HSE06 run on tetragonal CdHg2ZnTe4 (I-4) finished: volume of the unit cell = 536.8 Å³, number of formula units Z = 2
HSE06 run on beta-Y2Si2O7 (C2/m) finished: volume of the unit cell = 286.2 Å³, number of formula units Z = 2
r2SCAN run on rhombohedral KNa2BiF6 (R3) finished: volume of the unit cell (hexagonal axes) = 474.6 Å³, number of atoms in the cell = 30
SOGGA run on Fr2Li3I2Br3 (C2/m) finished: volume of the unit cell (20 atoms) = 665.9 Å³
r2SCAN run on monoclinic Zr8AgAl2Pb4N4 (Pm) finished: volume of the unit cell = 366.7 Å³, number of atoms in the cell = 19, volume per atom = 19.30 Å³
r2SCAN+U run on tetragonal KCuCl3 (potassium trichloridocuprate(II)) (P4_2/mbc) finished: volume of the unit cell = 473.8 Å³, number of formula units Z = 4, volume per atom = 23.69 Å³
GFN1-xTB (tight binding) run on cubic Pd (palladium) (Fm-3m) finished: volume of the unit cell (4 atoms) = 63.21 Å³
PBE run on orthorhombic Ag2Co2AlGaO6 (Pmm2) (remark: not the ground state) finished: volume of the unit cell = 140.3 Å³, number of formula units Z = 1, volume per atom = 11.69 Å³
BEEF-vdW run on orthorhombic TaSi2C3 (Imm2) finished: volume of the unit cell (12 atoms) = 140.0 Å³
r2SCAN run on Ca3Pd2Ag (P4/mmm) finished: volume of the unit cell (Z = 1) = 136.1 Å³, volume per atom = 22.68 Å³
r2SCAN+U run on rhombohedral La2CeO4S (R-3m) finished: volume of the unit cell (hexagonal axes, 24 atoms) = 416.6 Å³, volume per atom = 17.36 Å³
r2SCAN+rVV10 run on LaNi2Ga (P63/mmc) finished: volume of the unit cell (Z = 2) = 143.9 Å³
r2SCAN+rVV10 run on monoclinic Na2ZrTe3 (C2/m) finished: volume of the unit cell (24 atoms) = 706.8 Å³
PBE run on rhombohedral InGaPBi (R3m) finished: volume of the unit cell (hexagonal axes) = 356.6 Å³, number of formula units Z = 3
vdW-DF-cx run on hexagonal MoP (molybdenum monophosphide) (P-6m2) finished: volume of the unit cell = 28.81 Å³, number of formula units Z = 1, volume per atom = 14.40 Å³
r2SCAN+rVV10 run on Ag6O (P-3m1) finished: volume of the unit cell (7 atoms) = 109.2 Å³
MS-PBEl run on tetragonal InAlPAs (I4_1md) finished: volume of the unit cell (16 atoms) = 320.4 Å³
PET-MAD-S 1.6 (machine-learned potential) run on hexagonal Cd2Ag3In3 (P-6m2) finished: volume of the unit cell (Z = 1) = 166.2 Å³, volume per atom = 20.78 Å³
r2SCAN run on tetragonal Mn3Ni8Cu2Ga3 (P4/mmm) finished: volume of the unit cell (Z = 1) = 186.7 Å³
PET-OMat-S (machine-learned potential) run on tetragonal GeAs (germanium monoarsenide) (I4mm) finished: volume of the unit cell (4 atoms) = 84.88 Å³, volume per atom = 21.22 Å³
r2SCAN run on SnSiS4 (I-4) finished: volume of the unit cell = 304.8 Å³, number of formula units Z = 2, volume per atom = 25.40 Å³
r2SCAN run on hexagonal SmFe2Co3 (P6/mmm) finished: volume of the unit cell (6 atoms) = 86.64 Å³
r2SCAN run on YSc3Mg4 (P4/mmm) finished: volume of the unit cell = 195.1 Å³, number of formula units Z = 1, volume per atom = 24.39 Å³
r2SCAN+U run on YCoMnF7 (P21/c) finished: volume of the unit cell (Z = 8) = 992.8 Å³